Calculated properties

At the r2SCAN level, BaCaCd4As4 (Cmmm) shows a unit-cell volume of 509.9 Å³ and a number of formula units Z of 2. At the r2SCAN level, barium zirconium oxide (Ba2Zr2O5) (P4/mmm) shows a unit cell volume (Z = 1) of 146.9 Å³.